Simulation summary

Au3Al [Pmmn]; r²SCAN; unscreened Drude plasma energy: 7.62 eV; minimum unscreened plasma energy over polarizations: 6.58 eV; lowest plasmon energy: 13.92 eV; plasmonic quality factor −ε_1/ε_2 at 633 nm: 1.5; solar absorptance of an opaque sample: 26 %; visible light transmission (VLT) through a 10 nm film: 38 %
ScRuRhSb [F-43m]; r²SCAN; unscreened Drude plasma energy: 3.29 eV; lowest plasmon energy: 17.22 eV; solar absorptance of an opaque sample: 54 %; visible light transmission (VLT) through a 10 nm film: 22 %; ⟨ε_2^inter⟩ (800–2500 nm): 9.9
BaRu4As12 skutterudite; r²SCAN; unscreened Drude plasma energy: 1.59 eV; lowest plasmon energy: 18.71 eV; solar absorptance of an opaque sample: 57 %; visible light transmission (VLT) through a 10 nm film: 26 %; ⟨ε_2^inter⟩ (800–2500 nm): 15
Lu2Au2In [P4/mbm]; r²SCAN; unscreened Drude plasma energy: 4.37 eV; minimum unscreened plasma energy over polarizations: 3.28 eV; lowest plasmon energy: 13.92 eV; plasmonic quality factor −ε_1/ε_2 at 633 nm: 0.60; solar absorptance of an opaque sample: 35 %; visible light transmission (VLT) through a 10 nm film: 35 %
Fe2NiGa [I4/mmm]; r²SCAN; unscreened Drude plasma energy: 6.11 eV; minimum unscreened plasma energy over polarizations: 6.00 eV; lowest plasmon energy: 17.85 eV; plasmonic quality factor −ε_1/ε_2 at 633 nm: 0.39; solar absorptance of an opaque sample: 36 %; visible light transmission (VLT) through a 10 nm film: 28 %
Sr2AgAl7 [P-4m2]; r²SCAN; unscreened Drude plasma energy: 4.04 eV; minimum unscreened plasma energy over polarizations: 1.78 eV; lowest plasmon energy: 12.75 eV; solar absorptance of an opaque sample: 40 %; visible light transmission (VLT) through a 10 nm film: 16 %; spectral width of the hyperbolic regime: 0.11 eV
CsTlPbBi2 [I-4m2]; r2SCAN+rVV10; unscreened Drude plasma energy: 2.02 eV; minimum unscreened plasma energy over polarizations: 1.89 eV; lowest plasmon energy: 9.39 eV; solar absorptance of an opaque sample: 54 %; visible light transmission (VLT) through a 10 nm film: 24 %; spectral width of the hyperbolic regime: 0.00 eV
Ba3Ag2In3 [C2/m]; r²SCAN; unscreened Drude plasma energy: 3.01 eV; minimum unscreened plasma energy over polarizations: 2.04 eV; lowest plasmon energy: 8.83 eV; plasmonic quality factor −ε_1/ε_2 at 633 nm: 0.64; solar absorptance of an opaque sample: 38 %; visible light transmission (VLT) through a 10 nm film: 42 %
PdPt6B3 [P1]; r²SCAN; unscreened Drude plasma energy: 3.29 eV; minimum unscreened plasma energy over polarizations: 2.93 eV; lowest plasmon energy: 21.73 eV; plasmonic quality factor −ε_1/ε_2 at 633 nm: 0.05; solar absorptance of an opaque sample: 40 %; visible light transmission (VLT) through a 10 nm film: 23 %
SmRu2Si2 [I4/mmm]; r²SCAN; unscreened Drude plasma energy: 4.75 eV; minimum unscreened plasma energy over polarizations: 4.12 eV; lowest plasmon energy: 18.06 eV; solar absorptance of an opaque sample: 48 %; visible light transmission (VLT) through a 10 nm film: 30 %; spectral width of the hyperbolic regime: 0.00 eV
Sr2NiZn3 [Pmm2]; r²SCAN; unscreened Drude plasma energy: 5.08 eV; minimum unscreened plasma energy over polarizations: 4.33 eV; lowest plasmon energy: 5.28 eV; plasmonic quality factor −ε_1/ε_2 at 633 nm: 0.94; solar absorptance of an opaque sample: 31 %; visible light transmission (VLT) through a 10 nm film: 38 %
MgSc6Te8 [Fm-3m]; r2SCAN+rVV10; unscreened Drude plasma energy: 3.56 eV; lowest plasmon energy: 16.47 eV; solar absorptance of an opaque sample: 64 %; visible light transmission (VLT) through a 10 nm film: 55 %; ⟨ε_2^inter⟩ (800–2500 nm): 4.6
CuGaAl [P4/nmm]; r²SCAN; unscreened Drude plasma energy: 8.02 eV; minimum unscreened plasma energy over polarizations: 7.68 eV; lowest plasmon energy: 14.97 eV; plasmonic quality factor −ε_1/ε_2 at 633 nm: 0.02; solar absorptance of an opaque sample: 27 %; visible light transmission (VLT) through a 10 nm film: 22 %
Sc3TiSn2C2 [P3m1]; r²SCAN; unscreened Drude plasma energy: 4.12 eV; minimum unscreened plasma energy over polarizations: 1.12 eV; lowest plasmon energy: 14.47 eV; plasmonic quality factor −ε_1/ε_2 at 633 nm: 0.08; solar absorptance of an opaque sample: 47 %; visible light transmission (VLT) through a 10 nm film: 31 %
PtZr6N4 [Cmcm]; r²SCAN; unscreened Drude plasma energy: 3.51 eV; minimum unscreened plasma energy over polarizations: 2.39 eV; lowest plasmon energy: 15.11 eV; plasmonic quality factor −ε_1/ε_2 at 633 nm: 0.34; solar absorptance of an opaque sample: 38 %; visible light transmission (VLT) through a 10 nm film: 29 %
Ba4Ag3Au [Pmm2]; r²SCAN; unscreened Drude plasma energy: 3.58 eV; minimum unscreened plasma energy over polarizations: 2.71 eV; lowest plasmon energy: 7.41 eV; plasmonic quality factor −ε_1/ε_2 at 633 nm: 0.51; solar absorptance of an opaque sample: 44 %; visible light transmission (VLT) through a 10 nm film: 48 %